Q: What does r2SCAN+rVV10 give for AuCl4Tl (C2/c, No. 15)?
A: The energy above the ground-state hull is 0.0 meV atom⁻¹, the cohesive energy (E_coh) is 2.70 eV/atom, the ρ_calc is 5.56 g/cm^3 and the formation energy per atom including spin-orbit coupling is -0.772 eV/atom.

Q: What does r2SCAN+U give for CdCrF6 (R-3)?
A: The energy above the ground-state hull is 0.0 meV atom⁻¹ and the ρ_calc is 4.34 g/cm^3.

Q: What does r2SCAN+rVV10 give for BFSe (P21/m, No. 11)?
A: The energy above the ground-state hull is 91 meV atom⁻¹, the cohesive energy (E_coh) is 4.66 eV/atom and the ρ_calc is 3.62 g/cm^3.

Q: What does r2SCAN+rVV10 give for AsBa6Bi3 (P21/c, No. 14)?
A: The energy above the ground-state hull is 62 meV atom⁻¹, the cohesive energy (E_coh) is 3.57 eV/atom, the ρ_calc is 5.38 g/cm^3 and the formation energy per atom including spin-orbit coupling is -1.157 eV/atom.

Q: What does r2SCAN+rVV10 give for CaCl6Li2Sr (R3, No. 146)?
A: The energy above the ground-state hull is 42 meV atom⁻¹, the cohesive energy (E_coh) is 4.06 eV/atom and the ρ_calc is 2.50 g/cm^3.

Q: What does r2SCAN+rVV10 give for K2LiP (Cmcm, No. 63)?
A: The energy above the ground-state hull is 0.0 meV atom⁻¹, the cohesive energy (E_coh) is 2.27 eV/atom and the ρ_calc is 1.72 g/cm^3.

Task: estimate the r2SCAN result for F6LiNbTl (P-31c, No. 163).
Answer: energy above the ground-state hull 42 meV atom⁻¹, cohesive energy (E_coh) 4.67 eV/atom, ρ_calc 4.60 g/cm^3 and formation energy per atom including spin-orbit coupling -2.944 eV/atom

Task: estimate the r2SCAN result for Ge2Nb2O7 (P21, No. 4).
Answer: energy above the ground-state hull 125 meV atom⁻¹, cohesive energy (E_coh) 5.89 eV/atom and ρ_calc 4.88 g/cm^3

Task: estimate the r2SCAN+rVV10 result for C15H12AuNO2 (P-1, No. 2).
Answer: energy above the ground-state hull 263 meV atom⁻¹, cohesive energy (E_coh) 5.14 eV/atom, ρ_calc 2.29 g/cm^3 and formation energy per atom including spin-orbit coupling -0.045 eV/atom

Q: What does r2SCAN give for KTP-type AsFO4RbSc?
A: The energy above the ground-state hull is 0.0 meV atom⁻¹, the cohesive energy (E_coh) is 5.15 eV/atom and the ρ_calc is 3.64 g/cm^3.

Task: estimate the r2SCAN+U result for MgO24P6Sb2V4 (C2, No. 5).
Answer: energy above the ground-state hull 119 meV atom⁻¹, ρ_calc 3.58 g/cm^3 and formation energy per atom including spin-orbit coupling -2.353 eV/atom

Q: What does r2SCAN+rVV10 give for Br6Pu2Rb (P-31m, No. 162)?
A: The energy above the ground-state hull is 28 meV atom⁻¹, the cohesive energy (E_coh) is 3.84 eV/atom, the ρ_calc is 4.95 g/cm^3 and the formation energy per atom including spin-orbit coupling is -1.881 eV/atom.